Compound & Space group & Case & Theory & Remark & Result \\
\hline
nickel orthotitanate (Ni2TiO4) & Fd-3m & - & r2SCAN+U & - & volume 10.4 Å³ per atom \\
C2H3KN8O2 & P-1 & - & r2SCAN+rVV10 & - & mean phonon frequency (K) 128 cm-1; mean phonon frequency (C) 979 cm-1; mean phonon frequency (O) 468 cm-1; mean phonon frequency (N) 740 cm-1; mean phonon frequency (H) 1702 cm-1 \\
palladium (Pd) & - & - & r²SCAN & - & interband ε2 (3 eV) 8.7; interband ε2 (5 eV) 5.0 \\
Rh2Te & P-62m & - & r²SCAN & - & states at the Fermi level 0.38 per eV per atom \\
LaHAt2 & R3m & keeping the LaFAt2 lattice & rev-vdW-DF2 & - & bulk modulus 17 GPa \\
MgGaCrS4 & Imma & at a temperature of 600 K & r²SCAN & - & median free path (heat carriers) 42 nm; median speed (heat carriers) 3.5 km/s; median lifetime (heat carriers) 9.9 ps \\
Bi2Mo3O12 & P21/c & - & r²SCAN & - & mean electron mass 2.60 electron masses \\
lithium aluminum nitride (Li3AlN2) & Ia-3 & nitrogen self-interstitial (N_i), under the most favorable growth conditions for the defect & r2SCAN with HSE06 band edges & - & formation energy with Fermi level at valence band top (charge -3) 16.09 eV \\
NaGaIn2F6 & R-3m & - & r²SCAN & - & mean electronic relative permittivity 3.292; long-wavelength refractive index (mean over directions) 1.815; birefringence (extraordinary less ordinary index) -0.001 \\
CdHfF6 & R-3 & - & vdW-DF-cx & doubtful & hole mass (harmonic mean over directions) 1.056 m_e \\
Tc3Cu on amorphous HfO2 & - & - & r²SCAN & a learned potential made the glass & work function of the parted electrode 4.196 eV; unrelaxed work of separation 2.164 J/m² \\
Ca2YSbO6 & R3 & - & r²SCAN & signs depend on the cell's orientation & ions' part of the Pockels coefficient (r33) 1.81 pm/V; ions' part of the Pockels coefficient (r22) -0.22 pm/V; ions' part of the Pockels coefficient (r41) 0.15 pm/V; ions' part of the Pockels coefficient (r11) 0.13 pm/V; ions' part of the Pockels coefficient (r51) -0.05 pm/V; ions' part of the Pockels coefficient (r13) 0.10 pm/V \\